| Compound | Space group | Theory | Calculated first bright exciton energy (based on the G0W0 gap) [eV] |
|---|---|---|---|
| ZrO₂ | Pca2₁ | the Bethe-Salpeter equation (on r²SCAN's bands, from G0W0's gap) | 5.43 |